DFT results

DFT (r2SCAN) predicts that OsSi2 (space group Fm-3m) has a ΔHf of -0.11 eV atom⁻¹. Measurements on OsSi2 (Cmce) find a formation enthalpy of -24.6 kcal/mol (298 K).

r2SCAN+rVV10 predicts that anti-Ruddlesden-Popper Sr4P2O (space group I4/mmm) has a volume of 26.1 Å^3/atom.

DFT (r2SCAN) predicts that La2GaAl2 (space group C2/m) has a nearest-neighbour spacing d(Al–Al) of 2.54 Å, a shortest Ga–Al distance of 2.54 Å and a shortest La–Al distance of 3.24 Å.

Meep, on r2SCAN with the gap of HSE06 predicts that ZnGaAsS (space group R3m) has a wire-grid extinction ratio (ER) at λ = 365 nm of 8.1 dB and a WGP transmittance at 365 nm of 84 %.

r2SCAN+U gives Rb3Co2F9 (space group C2) a conduction-band density-of-states effective mass of 19 m0, an effective density of states at the conduction band edge at room temperature of 2.2e+21 cm⁻³, an energy difference from the first conduction band to the next with the same spin of 0.15 eV, an effective hole mass for density of states calculations of 28 m0, an effective valence band density of states (300 K) of 3.7e+21 cm⁻³ and a VB1–VB2 splitting in the spin channel of the VBM of 0.09 eV.

r2SCAN+U gives neutral Vac_{V} in VO2 (space group Pnma) (V-rich) a change in net magnetic moment of -5 Bohr magnetons.

BEEF-vdW gives Cs2CuNbSe4 (space group Fddd) a ΔHf of -1.03 eV atom⁻¹.

DFT (r2SCAN) gives the (001) surface of ZnSeO3 (space group Pbca) (O termination above Zn) a γ_surf of 0.44 J/m^2.

r2SCAN with HSE06 band edges gives Al_{Si} in BaHfSi3O9 (space group P-6c2) (growth conditions giving the lowest defect formation energy) (remark: further charges may be stable) a formation energy (charge +1, Fermi level at VBM) of 2.69 eV, a formation energy (charge 0, Fermi level at VBM) of 1.72 eV and a formation energy (charge -1, Fermi level at VBM) of 3.47 eV.

DFT (r2SCAN) gives the (10-1) surface of W11Al4 (space group P-1) an electron work function of 3.86 eV.

DFT (r2SCAN) gives Sr2ZrPd3As4 (space group P-4m2) an elastic stiffness constant C11 of 130 GPa, an elastic stiffness constant C12 of 55.2 GPa, an elastic stiffness constant C13 of 69.3 GPa, an elastic stiffness constant C33 of 128 GPa, an elastic stiffness constant C44 of 29.7 GPa and an elastic stiffness constant C66 of 28.9 GPa.

SevenNet-0 (machine-learned potential) gives ordered Ba0.5Sr0.5O2 (space group C2/m) (at a pressure of 4 GPa) (remark: doubtful) a volume of 15.2 Å^3/atom.